First-principles data

Within r²SCAN, monoclinic IrPd8Pt2 (C2/m) is found to have a N(E_F) with SOC of 1.43 per eV per atom.